compound & space group & method & remark & result \\
\hline
Re4Si7 & Cm & r²SCAN with spin–orbit coupling & The undoped crystal's own electrons and holes change the coefficient by 10 μV/K or more up to 10¹⁹ per cm³ at 300 K, up to 10²⁰ at 600 K and up to 10²⁰ at 900 K, and the second set's often at heavier doping and lower temperature too. Those values, of which some even have their sign reversed, hang on the overlap, and on giving electrons and holes the same relaxation time. HSE06 gives these bands a gap of 0.25 eV & intrinsic Seebeck coefficient at room temperature 25 uV/K; intrinsic Seebeck coefficient at 600 K 3 uV/K; intrinsic Seebeck coefficient at 900 K -12 uV/K \\
orthorhombic GdScO3(100) on a cubic AlSb(110) substrate & - & r²SCAN+rVV10 & - & work of interfacial separation 1.01 J/m²; smallest cross-interface atomic separation 1.75 Å; interface dipole potential -1.13 eV \\
Nb4NiP & P4/mcc & r²SCAN & - & n(Nb 4d) per atom summed over filled states 4.3; niobium 4d band centre (filled states only, Fermi level at zero) -2.23 eV; n(Ni 3d) per atom summed over filled states 8.7; nickel 3d band centre (filled states only, Fermi level at zero) -2.73 eV; n(P 3p) per atom summed over filled states 3.4; phosphorus 3p band centre (filled states only, Fermi level at zero) -5.27 eV \\
Ni2Cu3Zn4 & C2/m & r²SCAN & - & n(Ni 3d) per atom summed over filled states 9.1; nickel 3d band centre (filled states only, Fermi level at zero) -1.65 eV; n(Cu 3d) per atom summed over filled states 9.8; copper 3d band centre (filled states only, Fermi level at zero) -3.34 eV; n(Zn 3d) per atom summed over filled states 10; zinc 3d band centre (filled states only, Fermi level at zero) -7.66 eV \\